Computed values

1. BeP2 in C2/c, monoclinic, carriers: electrons: a thermal average over PBEsol's bands (fitted to HSE06's) HSE06 conductivity effective mass of electrons 0.448 mₑ
2. N2SrTi in P4/nmm, tetragonal: a thermal average over PBEsol's bands (fitted to HSE06's) HSE06 conductivity effective mass of electrons 0.298 mₑ
3. BaBi2O6 in P-31m, trigonal: a thermal average over PBEsol's bands (fitted to HSE06's) HSE06 conductivity effective mass of electrons 0.483 mₑ